Calculated properties

Compound; Symmetry; Theory; Unit cell volume (20 atoms) [Å³]
CrB3P; P21/c; PBE; 182.6